Computed values

crystal & symmetry & functional & result \\
\hline
Ca$_4$RhP & P4/mmm, tetragonal & DFT-r2SCAN & ρλ along the worst axis 33.0 ×10⁻¹⁶ Ω m²; degree of transport spin polarisation 4 % \\
NbPtAl & P6$_3$/mmc, hexagonal & DFT-r2SCAN & ρλ along the worst axis 14.9 ×10⁻¹⁶ Ω m² \\
Y$_2$MgCo$_2$ & Cmmm, orthorhombic & DFT-r2SCAN & ρλ along the worst axis 26.5 ×10⁻¹⁶ Ω m² \\
Hf$_4$ZnGa$_{11}$ & P4mm, tetragonal & DFT-r2SCAN & ρλ along the worst axis 38.5 ×10⁻¹⁶ Ω m² \\
MnCr$_2$RuO$_8$ & Cmmm, orthorhombic & r2SCAN+U & ρλ along the worst axis 64.0 ×10⁻¹⁶ Ω m² \\
Sc$_6$Ge$_2$TeS$_3$ & C2/m, monoclinic & DFT-r2SCAN & ρλ along the worst axis 39.5 ×10⁻¹⁶ Ω m² \\
Ba2Ag3Ge & Pmm2 & DFT-r2SCAN & ρλ along the worst axis 31.7 ×10⁻¹⁶ Ω m² \\
NbV4Fe5 & P4/mmm & DFT-r2SCAN & ρλ along the worst axis 17.8 ×10⁻¹⁶ Ω m²; degree of transport spin polarisation 44 % \\
Y$_2$NbRu$_5$B$_2$ & P4/mbm, tetragonal & DFT-r2SCAN & ρλ along the worst axis 20.8 ×10⁻¹⁶ Ω m² \\
Sc4Pd3Au2 & C2/m & DFT-r2SCAN & ρλ along the worst axis 17.9 ×10⁻¹⁶ Ω m² \\
YbAl$_2$Si$_2$ & P$\bar{3}$m1, trigonal & DFT-r2SCAN & ρλ along the worst axis 40.2 ×10⁻¹⁶ Ω m² \\
MnTiN$_2$ & Pnma, orthorhombic & DFT-r2SCAN & ρλ along the worst axis 459 ×10⁻¹⁶ Ω m² \\
Ru$_2$Ga & I4/mmm, tetragonal & DFT-r2SCAN & ρλ along the worst axis 13.2 ×10⁻¹⁶ Ω m² \\
Ni2RuZnC & P4/mmm & DFT-r2SCAN & ρλ along the worst axis 58.7 ×10⁻¹⁶ Ω m² \\
Ba$_2$CaMg$_3$Sn$_4$ & P$\bar{4}$m2, tetragonal & DFT-r2SCAN & ρλ along the worst axis 635 ×10⁻¹⁶ Ω m² \\
LaNi$_2$Zn$_5$ & Immm, orthorhombic & DFT-r2SCAN & ρλ along the worst axis 15.8 ×10⁻¹⁶ Ω m² \\
MgTi$_2$Al$_2$ & P4/mbm, tetragonal & DFT-r2SCAN & ρλ along the worst axis 33.2 ×10⁻¹⁶ Ω m² \\
Y$_3$ZrAl$_8$ & P3m1, trigonal & DFT-r2SCAN & ρλ along the worst axis 32.8 ×10⁻¹⁶ Ω m² \\
Ag$_3$Ga$_2$Al$_6$ & R$\bar{3}$m, rhombohedral & DFT-r2SCAN & ρλ along the worst axis 14.4 ×10⁻¹⁶ Ω m² \\
Zr$_6$AsS$_2$ & Pnnm, orthorhombic & DFT-r2SCAN & ρλ along the worst axis 38.5 ×10⁻¹⁶ Ω m² \\
YPd$_9$Ag$_2$ & P4/mmm, tetragonal & DFT-r2SCAN & ρλ along the worst axis 15.8 ×10⁻¹⁶ Ω m² \\
Ti2Pd4Cu3 & C2/m & DFT-r2SCAN & ρλ along the worst axis 21.6 ×10⁻¹⁶ Ω m² \\
Sc$_2$TaRu$_3$ & Cmmm, orthorhombic & DFT-r2SCAN & ρλ along the worst axis 15.6 ×10⁻¹⁶ Ω m² \\
TiNbMn & I4mm, tetragonal & DFT-r2SCAN & ρλ along the worst axis 12.2 ×10⁻¹⁶ Ω m² \\
ordered Hf$_{0.5}$Zr$_{1.5}$S$_3$ & C2/m, monoclinic & DFT-r2SCAN & ρλ along the worst axis 24.9 ×10⁻¹⁶ Ω m² \\
CaY2Au4Zn & R-3m & DFT-r2SCAN & ρλ along the worst axis 16.3 ×10⁻¹⁶ Ω m² \\
YMg5Au6 & P2/m & DFT-r2SCAN & ρλ along the worst axis 15.0 ×10⁻¹⁶ Ω m² \\
ZnNi$_2$Se$_3$ & P$\bar{3}$m1, trigonal & DFT-r2SCAN & ρλ along the worst axis 51.6 ×10⁻¹⁶ Ω m² \\
TiNb$_3$Ga$_2$N$_2$ & P3m1, trigonal & DFT-r2SCAN & ρλ along the worst axis 90.4 ×10⁻¹⁶ Ω m² \\
LaPd4In2Sn & R-3m & DFT-r2SCAN & ρλ along the worst axis 19.3 ×10⁻¹⁶ Ω m² \\
Rh2MoO6 & P42/mnm & DFT-r2SCAN & ρλ along the worst axis 70.3 ×10⁻¹⁶ Ω m² \\
Ti5Ni2Ge & I4/mcm & DFT-r2SCAN & ρλ along the worst axis 27.9 ×10⁻¹⁶ Ω m² \\